Calculated properties

At the r2SCAN level, SrCu3S3 [R-3] shows an unscreened free-carrier plasma energy ħω_p of 2.27 eV, a minimum unscreened plasma energy over polarizations of 1.27 eV, a lowest plasmon frequency of 1.47 eV, a transparency window width above the plasmon energy of 0.46 eV, a solar absorptance of an opaque sample of 69 % and a T_vis of a 10 nm film of 87 %. According to r2SCAN, YCoGa3 [Pm-3m, cubic] has an unscreened free-carrier plasma energy ħω_p of 2.67 eV, a lowest plasmon frequency of 14.96 eV, a solar absorptance of an opaque sample of 43 %, a T_vis of a 10 nm film of 16 % and an average imaginary part of the interband relative permittivity (800–2500 nm) of 38. At the r2SCAN level, CaPd6Bi [P4/mmm, tetragonal] shows an unscreened free-carrier plasma energy ħω_p of 3.75 eV, a minimum unscreened plasma energy over polarizations of 3.70 eV, a lowest plasmon frequency of 9.60 eV, a plasmonic quality factor −ε1/ε2 at 633 nm of 0.22, a solar absorptance of an opaque sample of 41 % and a T_vis of a 10 nm film of 22 %. According to r2SCAN+rVV10, HgSbP [P3m1, trigonal] has an unscreened free-carrier plasma energy ħω_p of 5.55 eV, a minimum unscreened plasma energy over polarizations of 5.26 eV, a solar absorptance of an opaque sample of 37 %, a T_vis of a 10 nm film of 11 % and an average imaginary part of the interband relative permittivity (800–2500 nm) of 28. At the r2SCAN level, La7Ag [Fm-3m] shows an unscreened free-carrier plasma energy ħω_p of 3.08 eV, a lowest plasmon frequency of 9.66 eV, a plasmonic quality factor −ε1/ε2 at 633 nm of 0.86, a solar absorptance of an opaque sample of 25 %, a T_vis of a 10 nm film of 20 % and an average imaginary part of the interband relative permittivity (800–2500 nm) of 71. According to r2SCAN, Nb3CoB7 [Cmcm] has an unscreened free-carrier plasma energy ħω_p of 3.49 eV, a lowest plasmon frequency of 23.42 eV, a plasmonic quality factor −ε1/ε2 at 633 nm of 0.20, a solar absorptance of an opaque sample of 38 %, a T_vis of a 10 nm film of 20 % and a hyperbolic spectral bandwidth Δ(ħω) of 0.00 eV. At the r2SCAN level, YIr2Si2 [P4/nmm] shows an unscreened free-carrier plasma energy ħω_p of 4.09 eV, a minimum unscreened plasma energy over polarizations of 2.30 eV, a lowest plasmon frequency of 20.20 eV, a plasmonic quality factor −ε1/ε2 at 633 nm of 0.05, a solar absorptance of an opaque sample of 45 % and a T_vis of a 10 nm film of 30 %. At the r2SCAN level, CaNi2Zn2 [I4/mmm, tetragonal] shows an unscreened free-carrier plasma energy ħω_p of 4.10 eV, a minimum unscreened plasma energy over polarizations of 3.27 eV, a lowest plasmon frequency of 11.56 eV, a plasmonic quality factor −ε1/ε2 at 633 nm of 0.69, a solar absorptance of an opaque sample of 33 % and a T_vis of a 10 nm film of 33 %. At the r2SCAN level, Y2Pd2In [Cmmm] shows an unscreened free-carrier plasma energy ħω_p of 4.35 eV, a minimum unscreened plasma energy over polarizations of 2.88 eV, a lowest plasmon frequency of 11.97 eV, a plasmonic quality factor −ε1/ε2 at 633 nm of 0.35, a solar absorptance of an opaque sample of 43 % and a T_vis of a 10 nm film of 37 %. At the r2SCAN level, Hf10NiSnSb4 [I422, tetragonal] shows an unscreened free-carrier plasma energy ħω_p of 2.27 eV, a minimum unscreened plasma energy over polarizations of 1.70 eV, a lowest plasmon frequency of 18.02 eV, a plasmonic quality factor −ε1/ε2 at 633 nm of 0.12, a solar absorptance of an opaque sample of 45 % and a T_vis of a 10 nm film of 32 %. According to r2SCAN+rVV10, Au2AsTe [Cm, monoclinic] has an unscreened free-carrier plasma energy ħω_p of 4.28 eV, a minimum unscreened plasma energy over polarizations of 2.09 eV, a lowest plasmon frequency of 14.60 eV, a solar absorptance of an opaque sample of 49 %, a T_vis of a 10 nm film of 31 % and a hyperbolic spectral bandwidth Δ(ħω) of 0.51 eV. According to r2SCAN, ThWB4 [Cmmm, orthorhombic] has an unscreened free-carrier plasma energy ħω_p of 3.09 eV, a minimum unscreened plasma energy over polarizations of 2.35 eV, a lowest plasmon frequency of 18.04 eV, a solar absorptance of an opaque sample of 52 %, a T_vis of a 10 nm film of 28 % and a hyperbolic spectral bandwidth Δ(ħω) of 0.00 eV. At the r2SCAN level, Pt15AgZn4 [P4/mmm, tetragonal] shows an unscreened free-carrier plasma energy ħω_p of 5.37 eV, a minimum unscreened plasma energy over polarizations of 5.09 eV, a plasmonic quality factor −ε1/ε2 at 633 nm of 0.51, a solar absorptance of an opaque sample of 28 %, a T_vis of a 10 nm film of 19 % and a hyperbolic spectral bandwidth Δ(ħω) of 0.00 eV. At the r2SCAN level, D022 hafnium trialuminide [I4/mmm, tetragonal] shows an unscreened free-carrier plasma energy ħω_p of 5.01 eV, a minimum unscreened plasma energy over polarizations of 4.74 eV, a lowest plasmon frequency of 16.67 eV, a solar absorptance of an opaque sample of 47 %, a T_vis of a 10 nm film of 16 % and a hyperbolic spectral bandwidth Δ(ħω) of 0.00 eV. At the r2SCAN level, CaAg8Zn2 [C2/m, monoclinic] shows an unscreened free-carrier plasma energy ħω_p of 5.85 eV, a minimum unscreened plasma energy over polarizations of 5.20 eV, a plasmonic quality factor −ε1/ε2 at 633 nm of 1.2, a solar absorptance of an opaque sample of 22 %, a T_vis of a 10 nm film of 28 % and a hyperbolic spectral bandwidth Δ(ħω) of 0.00 eV. According to r2SCAN, Mg2Cu3Ga4 [Fmmm, orthorhombic] has an unscreened free-carrier plasma energy ħω_p of 5.94 eV, a minimum unscreened plasma energy over polarizations of 5.72 eV, a lowest plasmon frequency of 14.22 eV, a plasmonic quality factor −ε1/ε2 at 633 nm of 0.64, a solar absorptance of an opaque sample of 26 % and a T_vis of a 10 nm film of 12 %. At the r2SCAN level, HfNbGe [Pnma] shows an unscreened free-carrier plasma energy ħω_p of 3.15 eV, a minimum unscreened plasma energy over polarizations of 2.62 eV, a lowest plasmon frequency of 19.27 eV, a solar absorptance of an opaque sample of 46 %, a T_vis of a 10 nm film of 23 % and a hyperbolic spectral bandwidth Δ(ħω) of 0.00 eV. According to r2SCAN, LaCu2GaSi [I4mm] has an unscreened free-carrier plasma energy ħω_p of 5.45 eV, a minimum unscreened plasma energy over polarizations of 5.13 eV, a lowest plasmon frequency of 14.11 eV, a plasmonic quality factor −ε1/ε2 at 633 nm of 0.11, a solar absorptance of an opaque sample of 44 % and a T_vis of a 10 nm film of 32 %. At the r2SCAN level, Ti2Nb5Mo4 [C2/m] shows an unscreened free-carrier plasma energy ħω_p of 5.43 eV, a minimum unscreened plasma energy over polarizations of 4.73 eV, a lowest plasmon frequency of 10.96 eV, a plasmonic quality factor −ε1/ε2 at 633 nm of 0.19, a solar absorptance of an opaque sample of 33 % and a T_vis of a 10 nm film of 17 %. At the r2SCAN level, Zr3N2 [P-3m1] shows an unscreened free-carrier plasma energy ħω_p of 3.51 eV, a minimum unscreened plasma energy over polarizations of 3.43 eV, a lowest plasmon frequency of 14.85 eV, a solar absorptance of an opaque sample of 41 %, a T_vis of a 10 nm film of 21 % and a hyperbolic spectral bandwidth Δ(ħω) of 0.00 eV. At the r2SCAN level, Mg2NiRuAs2 [Ibam, orthorhombic] shows an unscreened free-carrier plasma energy ħω_p of 2.88 eV, a minimum unscreened plasma energy over polarizations of 2.78 eV, a lowest plasmon frequency of 18.29 eV, a solar absorptance of an opaque sample of 54 %, a T_vis of a 10 nm film of 42 % and a hyperbolic spectral bandwidth Δ(ħω) of 0.00 eV. At the r2SCAN level, HfRuIn5 [P4/mmm] shows an unscreened free-carrier plasma energy ħω_p of 4.72 eV, a minimum unscreened plasma energy over polarizations of 4.22 eV, a lowest plasmon frequency of 12.68 eV, a solar absorptance of an opaque sample of 45 %, a T_vis of a 10 nm film of 27 % and a hyperbolic spectral bandwidth Δ(ħω) of 0.00 eV. According to r2SCAN, L12 yttrium trialuminide has an unscreened free-carrier plasma energy ħω_p of 5.95 eV, a lowest plasmon frequency of 14.94 eV, a solar absorptance of an opaque sample of 40 %, a T_vis of a 10 nm film of 11 % and an average imaginary part of the interband relative permittivity (800–2500 nm) of 11. At the r2SCAN level, La2Pd6Au [P-3m1, trigonal] shows an unscreened free-carrier plasma energy ħω_p of 2.87 eV, a minimum unscreened plasma energy over polarizations of 2.32 eV, a lowest plasmon frequency of 9.01 eV, a solar absorptance of an opaque sample of 46 %, a T_vis of a 10 nm film of 24 % and a hyperbolic spectral bandwidth Δ(ħω) of 0.00 eV. At the r2SCAN level, HfZr6Zn [Pm-3, cubic] shows an unscreened free-carrier plasma energy ħω_p of 3.12 eV, a lowest plasmon frequency of 16.35 eV, a plasmonic quality factor −ε1/ε2 at 633 nm of 0.37, a solar absorptance of an opaque sample of 33 %, a T_vis of a 10 nm film of 20 % and an average imaginary part of the interband relative permittivity (800–2500 nm) of 61. At the r2SCAN level, MgZnAl2 [I-4m2, tetragonal] shows an unscreened free-carrier plasma energy ħω_p of 9.68 eV, a minimum unscreened plasma energy over polarizations of 9.63 eV, a lowest plasmon frequency of 13.92 eV, a plasmonic quality factor −ε1/ε2 at 633 nm of 1.1, a solar absorptance of an opaque sample of 15 % and a T_vis of a 10 nm film of 9 %. At the r2SCAN level, PtGa2Al8 [C2/m] shows an unscreened free-carrier plasma energy ħω_p of 5.97 eV, a minimum unscreened plasma energy over polarizations of 4.70 eV, a lowest plasmon frequency of 15.24 eV, a plasmonic quality factor −ε1/ε2 at 633 nm of 0.56, a solar absorptance of an opaque sample of 23 % and a T_vis of a 10 nm film of 10 %. According to r2SCAN, BaNiCuGe [R3m, rhombohedral] has an unscreened free-carrier plasma energy ħω_p of 3.94 eV, a minimum unscreened plasma energy over polarizations of 1.34 eV, a lowest plasmon frequency of 11.05 eV, a plasmonic quality factor −ε1/ε2 at 633 nm of 0.22, a solar absorptance of an opaque sample of 47 % and a T_vis of a 10 nm film of 41 %. At the r2SCAN level, Ti5Ta5Si6 [Amm2, orthorhombic] shows an unscreened free-carrier plasma energy ħω_p of 2.42 eV, a minimum unscreened plasma energy over polarizations of 1.74 eV, a lowest plasmon frequency of 19.93 eV, a solar absorptance of an opaque sample of 45 %, a T_vis of a 10 nm film of 19 % and a hyperbolic spectral bandwidth Δ(ħω) of 0.00 eV. According to r2SCAN, Mg2BiS [R-3m, rhombohedral] has an unscreened free-carrier plasma energy ħω_p of 5.04 eV, a minimum unscreened plasma energy over polarizations of 0.49 eV, a lowest plasmon frequency of 15.84 eV, a solar absorptance of an opaque sample of 50 % and a hyperbolic spectral bandwidth Δ(ħω) of 1.11 eV. According to r2SCAN, ScPd2In2 [P-3m1, trigonal] has an unscreened free-carrier plasma energy ħω_p of 4.76 eV, a minimum unscreened plasma energy over polarizations of 4.11 eV, a lowest plasmon frequency of 11.44 eV, a solar absorptance of an opaque sample of 47 %, a T_vis of a 10 nm film of 24 % and a hyperbolic spectral bandwidth Δ(ħω) of 0.00 eV. According to r2SCAN, Hf4ZnC2P [P-6m2, hexagonal] has an unscreened free-carrier plasma energy ħω_p of 3.93 eV, a minimum unscreened plasma energy over polarizations of 1.40 eV, a lowest plasmon frequency of 1.82 eV, a transparency window width above the plasmon energy of 0.00 eV, a solar absorptance of an opaque sample of 49 % and a T_vis of a 10 nm film of 40 %.